crystal, space group, functional, result
monoclinic Ni₃IrZn, P2₁/c, r²SCAN, magnitude of ms(Ir) with SOC 0.35 μB; net spin moment with SOC 1.74 μB per formula unit
trigonal TlCdMoF₆, P3̄1c, r²SCAN+U, magnitude of ms(Mo) with SOC 1.76 μB; net spin moment with SOC 3.00 μB per formula unit
rhombohedral Pu₂Os₃Si, R3̄m, r²SCAN, magnitude of ms(Pu) with SOC 4.27 μB; magnitude of ms(Os) with SOC 0.56 μB; net spin moment with SOC 7.54 μB per formula unit
orthorhombic TlCe₂Se₆, Immm, r²SCAN+rVV10, magnitude of ms(Ce) with SOC 0.56 μB; net spin moment with SOC 0.97 μB per formula unit